DFT results

Formula & Symmetry & Method & Optimised power factor S²σ for hole doping (directional mean, model calibrated on full matrix elements) [μW/(cm K²)] \\
\hline
Al5As3Se3 & Pmm2 & a model fitted to full electron-phonon transport (PBEsol, on bands fitted to HSE06's, with spin-orbit coupling) & 2.5 \\